{"formula": "NiCd3", "sg": "Pm-3m", "xc": "DFT (PBEsol)", "conventional cell volume (Z = 1) [Å³]": 68.66, "volume per atom [Å³]": 17.17}